InGa2AlO6 in C2/c by r2SCAN meta-GGA => electronic part of the relative permittivity (ε_el) 3.65, ionic dielectric constant ε_ion 6.69, refractive index n 1.91, birefringence 0.046, electronic zero-frequency reflectivity R(0) 0.098, electronic polarizability 12.3 Å³ per formula unit
Ca5Si2N6 in C2/m by HSE06 hybrid DFT => electronic part of the relative permittivity (ε_el) 4.46, refractive index n 2.11, birefringence 0.068, electronic zero-frequency reflectivity R(0) 0.128, electronic polarizability 23.5 Å³ per formula unit
SrLaAuSeS2 in Cmcm by HSE06 hybrid DFT => electronic part of the relative permittivity (ε_el) 6.16, refractive index n 2.48, birefringence 0.185, electronic zero-frequency reflectivity R(0) 0.181, electronic polarizability 23.1 Å³ per formula unit
BaNd2O4 in Pnma by HSE06 hybrid DFT => electronic part of the relative permittivity (ε_el) 3.97, refractive index n 1.99, birefringence 0.041, electronic zero-frequency reflectivity R(0) 0.110, electronic polarizability 14.3 Å³ per formula unit
BaGa2SiSe6 in P1 by r2SCAN and r2SCAN+rVV10 => electronic part of the relative permittivity (ε_el) 6.23, ionic dielectric constant ε_ion 6.53, refractive index n 2.50, birefringence 0.092, electronic zero-frequency reflectivity R(0) 0.183, electronic polarizability 39.7 Å³ per formula unit
lithium iron orthosilicate in Pmn2_1 by r2SCAN+U and HSE06 => electronic part of the relative permittivity (ε_el) 2.91, ionic dielectric constant ε_ion 3.77, refractive index n 1.71, birefringence 0.040, electronic zero-frequency reflectivity R(0) 0.068, electronic polarizability 7.63 Å³ per formula unit
Ba2AuN in R-3m by HSE06 hybrid DFT => electronic part of the relative permittivity (ε_el) 9.41, refractive index n 3.07, birefringence 0.064, electronic zero-frequency reflectivity R(0) 0.258, electronic polarizability 19.4 Å³ per formula unit
ilmenite NaBiO3 in R-3 by HSE06 hybrid DFT => electronic part of the relative permittivity (ε_el) 3.77, refractive index n 1.94, birefringence 0.350, electronic zero-frequency reflectivity R(0) 0.103, electronic polarizability 8.21 Å³ per formula unit
triclinic bismuth orthotantalate by r2SCAN meta-GGA => electronic part of the relative permittivity (ε_el) 5.57, ionic dielectric constant ε_ion 46.9, refractive index n 2.36, birefringence 0.108, electronic zero-frequency reflectivity R(0) 0.164, electronic polarizability 11.8 Å³ per formula unit
Ge2O3(SO4) in Pmn21 by HSE06 hybrid DFT => electronic part of the relative permittivity (ε_el) 2.50, refractive index n 1.58, birefringence 0.066, electronic zero-frequency reflectivity R(0) 0.051, electronic polarizability 11.2 Å³ per formula unit
BaSn(PO4)2 in C2/m by HSE06 hybrid DFT => electronic part of the relative permittivity (ε_el) 2.70, refractive index n 1.64, birefringence 0.035, electronic zero-frequency reflectivity R(0) 0.059, electronic polarizability 14.7 Å³ per formula unit
Zr(PO4)F in C2/c by r2SCAN meta-GGA => electronic part of the relative permittivity (ε_el) 2.94, ionic dielectric constant ε_ion 6.65, refractive index n 1.71, birefringence 0.114, electronic zero-frequency reflectivity R(0) 0.069, electronic polarizability 9.09 Å³ per formula unit
SrCa8As6 in R-3 by r2SCAN and r2SCAN+rVV10 => electronic part of the relative permittivity (ε_el) 6.76, ionic dielectric constant ε_ion 7.24, refractive index n 2.60, birefringence 0.093, electronic zero-frequency reflectivity R(0) 0.198, electronic polarizability 67.8 Å³ per formula unit
Ba3Dy4O9 in R32 by r2SCAN meta-GGA => electronic part of the relative permittivity (ε_el) 3.93, refractive index n 1.98, birefringence 0.026, electronic zero-frequency reflectivity R(0) 0.109, electronic polarizability 32.2 Å³ per formula unit, max. polar LO freq. 672 cm⁻¹
chalcopyrite magnesium germanium diarsenide by r2SCAN meta-GGA => electronic part of the relative permittivity (ε_el) 9.93
BaY2O4 in Pnma by r2SCAN meta-GGA => electronic part of the relative permittivity (ε_el) 4.01, ionic dielectric constant ε_ion 13.9, refractive index n 2.00, birefringence 0.029, electronic zero-frequency reflectivity R(0) 0.111, electronic polarizability 13.0 Å³ per formula unit
AgZn2AlTe4 in I-42m by HSE06 hybrid DFT => electronic part of the relative permittivity (ε_el) 7.34, refractive index n 2.71, birefringence 0.005, electronic zero-frequency reflectivity R(0) 0.212, electronic polarizability 37.8 Å³ per formula unit
Ba2SrFe2O6 in I4/mmm by r2SCAN+U and HSE06 => electronic part of the relative permittivity (ε_el) 4.38, ionic dielectric constant ε_ion 13.1, refractive index n 2.09, birefringence 0.174, electronic zero-frequency reflectivity R(0) 0.125, electronic polarizability 20.7 Å³ per formula unit
KLuW2O8 in C2/c by HSE06 hybrid DFT => electronic part of the relative permittivity (ε_el) 3.92, refractive index n 1.98, birefringence 0.080, electronic zero-frequency reflectivity R(0) 0.108, electronic polarizability 18.2 Å³ per formula unit [experiment: refractive index = 2.03 (monoclinic I2/c, at 1000 nm, middle principal value)]
BaAu2GeSeS3 in P1 by HSE06 hybrid DFT => electronic part of the relative permittivity (ε_el) 6.07, refractive index n 2.46, birefringence 0.248, electronic zero-frequency reflectivity R(0) 0.178, electronic polarizability 30.4 Å³ per formula unit
NaCdPO4 in Pnma by r2SCAN meta-GGA => electronic part of the relative permittivity (ε_el) 2.78, ionic dielectric constant ε_ion 3.99, refractive index n 1.67, birefringence 0.038, electronic zero-frequency reflectivity R(0) 0.062, electronic polarizability 7.91 Å³ per formula unit
trisodium hexafluoroaluminate in P2_1/c, on the r2SCAN+D4 structure by r2SCAN meta-GGA => electronic part of the relative permittivity (ε_el) 1.84
Ba7Bi(BO3)6 in R-3 by HSE06 hybrid DFT => electronic part of the relative permittivity (ε_el) 3.48, refractive index n 1.86, birefringence 0.032, electronic zero-frequency reflectivity R(0) 0.091, electronic polarizability 52.8 Å³ per formula unit
SrLaFeSnO6 in Pc by HSE06, on the structure from r2SCAN+U => electronic part of the relative permittivity (ε_el) 4.45